Calculated properties

1. orthorhombic EuB4O7 [Pmn21, no. 31]: r2SCAN Eu-projected mean phonon frequency 100 cm⁻¹, B-projected mean phonon frequency 843 cm⁻¹, O-projected mean phonon frequency 601 cm⁻¹
2. V(BF4)2 [C2/m]: r2SCAN+U+rVV10 V-projected mean phonon frequency 236 cm⁻¹, B-projected mean phonon frequency 898 cm⁻¹, F-projected mean phonon frequency 374 cm⁻¹
3. orthorhombic Co2C [Pnnm, no. 58]: r2SCAN Co-projected mean phonon frequency 232 cm⁻¹, C-projected mean phonon frequency 588 cm⁻¹
4. ErCu4Ag [F-43m]: r2SCAN Er-projected mean phonon frequency 105 cm⁻¹, Cu-projected mean phonon frequency 162 cm⁻¹, Ag-projected mean phonon frequency 102 cm⁻¹
5. orthorhombic Ca2Ga2O5 [Ima2, no. 46]: r2SCAN Ca-projected mean phonon frequency 223 cm⁻¹, Ga-projected mean phonon frequency 242 cm⁻¹, O-projected mean phonon frequency 420 cm⁻¹
6. orthorhombic EuZrS3 [Pnma, no. 62]: r2SCAN mean phonon frequency 181 cm⁻¹, first-moment Debye temperature 346 K, largest phonon DOS gap 14 cm⁻¹, vibrational zero-point energy 33.6 meV per atom, mass-specific isochoric heat capacity at 298 K 0.341 J/g·K
7. hexagonal AgCuGa2O4 [P-6m2, no. 187]: r2SCAN Ag-projected mean phonon frequency 127 cm⁻¹, Cu-projected mean phonon frequency 165 cm⁻¹, Ga-projected mean phonon frequency 237 cm⁻¹, O-projected mean phonon frequency 484 cm⁻¹
8. triclinic Na2BSO4F3 [P-1, no. 2]: r2SCAN Na-projected mean phonon frequency 177 cm⁻¹, B-projected mean phonon frequency 890 cm⁻¹, S-projected mean phonon frequency 689 cm⁻¹, O-projected mean phonon frequency 526 cm⁻¹, F-projected mean phonon frequency 360 cm⁻¹
9. monoclinic AgScV2O7 [C2, no. 5]: r2SCAN Ag-projected mean phonon frequency 74 cm⁻¹, Sc-projected mean phonon frequency 259 cm⁻¹, V-projected mean phonon frequency 408 cm⁻¹, O-projected mean phonon frequency 418 cm⁻¹
10. monoclinic Cs2H6TeO6Cl2 [P21/c, no. 14]: r2SCAN Cs-projected mean phonon frequency 55 cm⁻¹, H-projected mean phonon frequency 1618 cm⁻¹, Te-projected mean phonon frequency 232 cm⁻¹, Cl-projected mean phonon frequency 124 cm⁻¹, O-projected mean phonon frequency 431 cm⁻¹
11. K2Sc2SnS6 [C2/m]: r2SCAN+rVV10 K-projected mean phonon frequency 121 cm⁻¹, Sc-projected mean phonon frequency 206 cm⁻¹, Sn-projected mean phonon frequency 133 cm⁻¹, S-projected mean phonon frequency 234 cm⁻¹
12. ZnAl2GeN4 [I-42m]: r2SCAN Zn-projected mean phonon frequency 195 cm⁻¹, Al-projected mean phonon frequency 432 cm⁻¹, Ge-projected mean phonon frequency 285 cm⁻¹, N-projected mean phonon frequency 613 cm⁻¹